First-principles data

With r²SCAN+U, we obtain for BaV4O9 (barium vanadium oxide) (P2/c, monoclinic) a volume of the unit cell (Z = 2) of 336.6 Å³ and a volume per atom of 12.02 Å³.

With optB86b-vdW, we obtain for the Ta-Ru compound Ta3Ru (Immm, orthorhombic) a volume of the unit cell (8 atoms) of 133.9 Å³.

Calculations on CaPt3O4 (Pm-3n) with r²SCAN yield a volume of the unit cell (16 atoms) of 195.5 Å³.

Calculations on Hf3TiS8 (hafnium titanium sulfide) (P-3m1, trigonal) with PET-OMAD-S+D3(BJ) (machine-learned potential) yield a volume of the unit cell of 232.7 Å³, a number of formula units Z of 1 and a volume per atom of 19.40 Å³.